PBE gives Sc2GaN3 (space group P-3m1) a unit cell volume (6 atoms) of 65.66 Å³.

r²SCAN+U predicts that MoSrF6 (space group R-3) has a volume of the unit cell (hexagonal axes) of 415.0 Å³ and a number of atoms in the cell of 24.

r²SCAN+D3 gives hexagonal NbB2 a volume of the conventional unit cell (Z = 1) of 27.36 Å³ and a volume per atom of 9.120 Å³.

EAM (force field) predicts that AgPd7 (space group Fm-3m) has a conventional cell volume (Z = 4) of 478.0 Å³.

HSE06 predicts that Pd2Hf3Si4 (space group C2/m) has a cell volume (Z = 2) of 291.7 Å³.

r²SCAN gives Y4Rh2Cu (space group R-3m) a unit cell volume (hexagonal axes) of 477.8 Å³ and a number of atoms in the cell of 21.

r²SCAN predicts that TaMnCu2O6 (space group C2/m) has a cell volume V (Z = 4) of 404.0 Å³.

PBEsol gives NiCu3Al (space group I4mm) a unit cell volume (10 atoms) of 116.5 Å³ and a volume per atom of 11.65 Å³.

r²SCAN predicts that MgCN2 (space group F222) has a unit cell volume of 221.7 Å³ and a number of atoms in the cell of 16.

r²SCAN gives Zn5Mg2STe6 (space group R3m) a unit-cell volume (hexagonal axes, Z = 3) of 1200 Å³.

r²SCAN+rVV10 gives CrPt2Rb2S4 (space group Fmmm) a unit cell volume (36 atoms) of 888.5 Å³.

r²SCAN gives YGeSi (space group Cmcm) a volume of the conventional unit cell of 250.8 Å³ and a number of atoms in the cell of 12.

HSE06 predicts that GaMnGe (space group P4/nmm) has a unit cell volume (Z = 2) of 104.1 Å³.

r²SCAN predicts that LaPtAu (space group F-43m) has a volume of the unit cell (Z = 4) of 332.4 Å³ and a volume per atom of 27.70 Å³.

PET-MAD-S 1.6 (machine-learned potential) gives Cd3ZnMg2Se3Te3 (space group Cm) a unit cell volume (24 atoms) of 721.4 Å³.

CHGNet 0.3.0 (machine-learned potential) predicts that rock salt CdTe has a cell volume of 231.4 Å³ and a number of formula units Z of 4.

PBEsol gives Ta2Co2Al (space group P4/mbm) a conventional cell volume of 140.7 Å³ and a number of atoms in the cell of 10.

r²SCAN predicts that Rh2SrSiGe (space group Cm) has a conventional cell volume (30 atoms) of 556.7 Å³ and a volume per atom of 18.56 Å³.

PBEsol gives SnHgAs2 (space group Cm) (remark: doubtful: it relaxed to a cell whose proportions differ from the given one's by over 8%) a unit cell volume (8 atoms) of 227.8 Å³.

r²SCAN+U gives Y4Cr2NbSbO14 (space group C2/m) a unit cell volume of 529.8 Å³ and a number of atoms in the cell of 44.

MACE-MPA-0 (machine-learned potential) predicts that NiPdIr2SiGe3 (space group Pm) has a volume of the unit cell (Z = 1) of 121.0 Å³.

PET-OMat-S (machine-learned potential) predicts that ordered Hf0.5Zr0.5S2 (space group Cmmm) has a unit-cell volume (12 atoms) of 278.1 Å³.

MACE-MPA-0 (machine-learned potential) predicts that Al2ZnCo (space group Cmcm) has a unit cell volume (Z = 4) of 221.0 Å³ and a volume per atom of 13.81 Å³.

PBE predicts that ZnK4As2 (space group R-3m) has a volume of the conventional unit cell (hexagonal axes, Z = 3) of 787.7 Å³.

r²SCAN+rVV10 gives CsKMgSe2 (space group I-4m2) a unit cell volume of 342.2 Å³ and a number of atoms in the cell of 10.

r²SCAN+rVV10 predicts that VAgP2S6 (space group P2/c) has a unit cell volume of 409.4 Å³ and a number of formula units Z of 2.

PBE predicts that Ga2AlIn3N6 (space group P31m) has a unit cell volume (12 atoms) of 164.2 Å³.

r²SCAN gives Co3Mn2As (space group P-3m1) a conventional cell volume (6 atoms) of 70.08 Å³.

r²SCAN predicts that NbP (space group I4_1md) has a cell volume V of 127.7 Å³ and a number of formula units Z of 4.

HSE06 predicts that Ga2Ag2La (space group I4/mmm) has a unit cell volume of 213.4 Å³, a number of atoms in the cell of 10 and a volume per atom of 21.34 Å³.

r²SCAN predicts that Zn2CdCu3S6 (space group P3m1) has a unit-cell volume (Z = 1) of 231.0 Å³.

r²SCAN+rVV10 predicts that Li4NCl (space group R-3m) has a unit cell volume (hexagonal axes) of 221.8 Å³ and a number of formula units Z of 3.